First-principles data

Task: estimate the WC result for trigonal BaSi2 in P-3m1.
Answer: unit-cell volume 73.91 Å³, number of formula units Z 1 and volume per atom 24.64 Å³

Q: What does MACE-MPA-0 (machine-learned potential) give for Pt3NiAl4 in #146?
A: The unit-cell volume (hexagonal axes, 24 atoms) is 340.5 Å³.

Task: estimate the DFT (PBEsol) result for Ti3AlGe in Pm-3m.
Answer: unit-cell volume (Z = 1) 98.90 Å³

Task: estimate the PET-OMAD-S (machine-learned potential) result for SnSi3O8 in Cmmm.
Answer: unit-cell volume 213.0 Å³, number of formula units Z 2 and volume per atom 8.873 Å³

Q: What does r2SCAN meta-GGA give for Y2Rh4Ga3 in #64?
A: The unit-cell volume (36 atoms) is 610.6 Å³ and the volume per atom is 16.96 Å³.

Q: What does HSE12s give for Ta2V3Nb in #166?
A: The unit-cell volume (hexagonal axes, 18 atoms) is 280.7 Å³.

Task: estimate the DFT (PBEsol) result for In3Ga2P5 in #123.
Answer: unit-cell volume 203.3 Å³, number of formula units Z 1 and volume per atom 20.33 Å³

Task: estimate the r2SCAN+rVV10 result for rhombohedral BaCeO3.
Answer: unit-cell volume (hexagonal axes) 509.7 Å³, number of atoms in the cell 30 and volume per atom 16.99 Å³

Task: estimate the rSCAN result for rock-salt MgSe in Fm-3m.
Answer: unit-cell volume 162.7 Å³, number of formula units Z 4 and volume per atom 20.34 Å³

Task: estimate the r2SCAN meta-GGA result for Sr2LaTaO6 in R-3.
Answer: unit-cell volume (hexagonal axes) 457.4 Å³, number of atoms in the cell 30 and volume per atom 15.25 Å³

Task: estimate the r2SCAN meta-GGA result for Y3Mg3PdSi2 in #189.
Answer: unit-cell volume (Z = 1) 193.4 Å³

Q: What does DFT (PBE) give for CaCdF2I2 in R-3m?
A: The unit-cell volume (hexagonal axes) is 643.9 Å³ and the number of formula units Z is 3.

Q: What does r2SCAN meta-GGA give for CaPtGe3 in #107?
A: The unit-cell volume is 198.2 Å³ and the number of atoms in the cell is 10.

Q: What does r2SCAN meta-GGA give for Na2PuF8 in #139?
A: The unit-cell volume (Z = 2) is 313.9 Å³.

Task: estimate the r2SCAN+rVV10 result for C18H20N2NiO4 in #2.
Answer: unit-cell volume 387.9 Å³, number of atoms in the cell 45 and volume per atom 8.620 Å³

Task: estimate the WC result for rock-salt LaS in #225.
Answer: unit-cell volume 196.2 Å³ and number of formula units Z 4

Q: What does r2SCAN+U give for BiZn2FeTi2(PO4)6 in #146?
A: The unit-cell volume (hexagonal axes, Z = 3) is 1331 Å³ and the volume per atom is 12.32 Å³.

Q: What does r2SCAN meta-GGA give for half-Heusler MgCuSb?
A: The unit-cell volume is 236.8 Å³, the number of formula units Z is 4 and the volume per atom is 19.73 Å³.

Task: estimate the SevenNet-l3i5+D3(BJ) (machine-learned potential) result for BaNa2GeSSe3 in #1.
Answer: unit-cell volume 205.6 Å³, number of atoms in the cell 8 and volume per atom 25.70 Å³

Q: What does SCAN give for CuInHf2O6 in #123?
A: The unit-cell volume is 128.8 Å³ and the number of atoms in the cell is 10.

Q: What does r2SCAN meta-GGA give for MgSiO2(OH)2 in Pm?
A: The unit-cell volume (8 atoms) is 57.60 Å³.

Task: estimate the DFT (PBE) result for LaAu3InAl in #10.
Answer: unit-cell volume 129.7 Å³, number of formula units Z 1 and volume per atom 21.62 Å³

Task: estimate the PET-OMat-S (machine-learned potential) result for Cd6TeS5 in #1.
Answer: unit-cell volume 294.9 Å³, number of formula units Z 1 and volume per atom 24.57 Å³

Task: estimate the r2SCAN meta-GGA result for Lu12RuTa3O28 in C2.
Answer: unit-cell volume 1113 Å³ and number of atoms in the cell 88